First-principles data

According to MACE-MPA-0 (machine-learned potential), Cd2Zn2S3Te (R3m, rhombohedral) (-1% biaxial strain in the (0001) plane) has a min. optical phonon freq. at Γ (imag. as negative) of 25.95 cm^-1.
At the AM05 level, In4AlAs3Sb2 (R3m, rhombohedral) shows an average DOS within approximately ±0.2 eV of the Fermi level of 0.039 states/eV per atom.
According to LDA, Cs2KRbS6 (Cm, monoclinic) (remark: doubtful: it includes the strain energy of another functional's geometry) has a formation energy per atom of -0.95 eV/atom.
At the r2SCAN+rVV10 level, P6_3mc PbI2(0001) [4H polytype]/F-43m GaP(111)B shows a work of interfacial separation of 0.24 J/m², a minimum distance across the interface d_min of 2.87 Å and an interface dipole barrier of -0.84 eV.
According to HSE06, BiMg2O2(PO4) (Cmcm, orthorhombic) has a theoretical direct band gap of 5.09 eV.
At the HSE06 level, interstitial Ag in amorphous SnO2 (remark: this method missed its lab check; a learned potential made the glass; often inside a band) shows a trap level σ over sites (vertical transition +2 → +1, energies from Ev) of 0.32 eV.
According to r2SCAN, a (100)-oriented surface of Nb4V12SiB9 (P4/mcc, tetragonal) has a surface formation energy of 3.56 J/m².
At the r2SCAN+rVV10 level, TlAgTeCl6 (P312, trigonal) shows a conduction-band density-of-states effective mass of 5.1 m0, a CB effective density of states at room temperature of 2.9e+20 per cm³, a gap to the next-higher conduction band of 0.00 eV, a valence-band hole effective mass of 3.0 m0, a hole DOS effective mass of 4.4 m0 and a Nv at room temperature of 2.3e+20 per cm³.
According to DD-RSH-CAM, a substitutional P impurity at the Si site (P_Si) in Bi2Si2O7 (C2/m, monoclinic) (remark: further charges may be stable) has a trap level Et − Ev (0/+) of 3.87 eV and a trap depth Ec − Et (0/+) of 0.65 eV.
At the r2SCAN+U level, CsFe2P5O16 (Pc) shows a number of 2p electrons per oxygen atom in filled states of 5.0 and a centre of gravity of the occupied O 2p states with respect to the top of the valence band of -3.01 eV.
At the r2SCAN+rVV10 level, the interface between Al(001) and β-gallia-structured Ga2O3(010) (remark: this method failed its lab check) shows a work of separation (WoS) of 2.52 J/m², a Wad (capped at 2γ_metal) of 2.39 J/m² and an equilibrium contact angle of 0 degrees.
At the r2SCAN+rVV10 level, P213 PtAl(100) on P42/nmc HfO2(001) shows a minimum distance across the interface d_min of 1.82 Å and an interface dipole barrier of 0.30 eV.